First-principles data

* hexagonal GaNi in P6/mmm: DFT-r2SCAN width of the energy range where the principal components of Re ε differ in sign 0.00 eV, average interband contribution to Im(ε) in the 800–2500 nm range 26
* Ni5ZnTe in P4/mmm: DFT-r2SCAN width of the energy range where the principal components of Re ε differ in sign 0.00 eV, average interband contribution to Im(ε) in the 800–2500 nm range 77
* orthorhombic Ca<sub>2</sub>Ga<sub>4</sub>Pt<sub>5</sub> in Fmmm: DFT-r2SCAN width of the energy range where the principal components of Re ε differ in sign 0.00 eV, average interband contribution to Im(ε) in the 800–2500 nm range 37
* orthorhombic Mg<sub>2</sub>PtZr in Cmcm: DFT-r2SCAN width of the energy range where the principal components of Re ε differ in sign 0.00 eV, average interband contribution to Im(ε) in the 800–2500 nm range 38
* rhombohedral CuGaSrZn in R3m: DFT-r2SCAN width of the energy range where the principal components of Re ε differ in sign 0.00 eV, average interband contribution to Im(ε) in the 800–2500 nm range 26
* Ba2PdIn7 in P-4m2: DFT-r2SCAN width of the energy range where the principal components of Re ε differ in sign 0.00 eV, average interband contribution to Im(ε) in the 800–2500 nm range 32
* tetragonal CuFe<sub>2</sub>Ga in I4/mmm: DFT-r2SCAN width of the energy range where the principal components of Re ε differ in sign 0.00 eV, average interband contribution to Im(ε) in the 800–2500 nm range 26
* Bi2HfF11 in Ibam: DFT-r2SCAN width of the energy range where the principal components of Re ε differ in sign 0.55 eV, average interband contribution to Im(ε) in the 800–2500 nm range 2.6
* orthorhombic Ni<sub>2</sub>Sc<sub>3</sub>Y in Pmc2<sub>1</sub>: DFT-r2SCAN width of the energy range where the principal components of Re ε differ in sign 0.00 eV, average interband contribution to Im(ε) in the 800–2500 nm range 32
* tetragonal Au<sub>4</sub>SnZn<sub>4</sub> in I4/m: DFT-r2SCAN width of the energy range where the principal components of Re ε differ in sign 0.00 eV, average interband contribution to Im(ε) in the 800–2500 nm range 66
* tetragonal Cu<sub>4</sub>GaSi<sub>3</sub>Sr<sub>2</sub> in P-4m2: DFT-r2SCAN width of the energy range where the principal components of Re ε differ in sign 0.00 eV, average interband contribution to Im(ε) in the 800–2500 nm range 24
* monoclinic Cu<sub>2</sub>Mg<sub>3</sub>Sr<sub>2</sub> in C2/m: DFT-r2SCAN width of the energy range where the principal components of Re ε differ in sign 0.00 eV, average interband contribution to Im(ε) in the 800–2500 nm range 39
* Ta13Nb3 in Amm2: DFT-r2SCAN width of the energy range where the principal components of Re ε differ in sign 0.00 eV, average interband contribution to Im(ε) in the 800–2500 nm range 8.5
* trigonal Ni<sub>8</sub>Sc<sub>3</sub>Y in P3m1: DFT-r2SCAN width of the energy range where the principal components of Re ε differ in sign 0.00 eV, average interband contribution to Im(ε) in the 800–2500 nm range 56
* Pd4Zn5Al in C2/m: DFT-r2SCAN width of the energy range where the principal components of Re ε differ in sign 0.00 eV, average interband contribution to Im(ε) in the 800–2500 nm range 30
* Y2PdAl in P4/mmm: DFT-r2SCAN width of the energy range where the principal components of Re ε differ in sign 0.00 eV, average interband contribution to Im(ε) in the 800–2500 nm range 20